Computed values

1. La2CuSbS5 [Ima2]: DFT-r2SCAN elastic tensor component C11 124 GPa, elastic tensor component C12 46.0 GPa, elastic tensor component C13 52.8 GPa, elastic tensor component C22 101 GPa, elastic tensor component C23 38.8 GPa, elastic tensor component C33 94.7 GPa
2. Cs2PBr5 [I4mm, No. 107]: DFT-r2SCAN average volume per atom 39.4 Å3/atom
3. C14H15BrN2O [P2_1, No. 4]: r2SCAN + spin-orbit coupling band gap E_g including spin-orbit coupling (r2SCAN) 4.03 eV
4. C10H10Br4I2N2O2U [P-1]: r2SCAN+rVV10 distance to the convex hull 202 meV per atom, energy of cohesion 4.66 eV/atom, ρ 3.37 g/cc, heat of formation with spin-orbit effects included -0.449 eV/atom
5. Sr2Rh4SnBi3 [P-4m2, No. 115]: DFT-r2SCAN average Bader volume per Sr atom 19.5 Å³, average Bader volume per Rh atom 23.5 Å³, average Bader volume per Sn atom 23.0 Å³, average Bader volume per Bi atom 26.5 Å³
6. Li2HfI6 [R-3]: r2SCAN+rVV10 valence-band separation E_v1 − E_v2 0.00 eV
7. Hf5Fe4Zn [P4/mmm, No. 123], (110) surface, 4.4 Å film: DFT-PBEsol mean distance to the closest neighbouring atom 2.482 Å, distance between the top and bottom atomic planes of the slab 2.241 Å, minimum interatomic distance 2.419 Å
8. FeNi2Rh5 [I4/mmm, No. 139]: DFT-r2SCAN μ_Fe 3.35 μB, μ_Ni 0.87 μB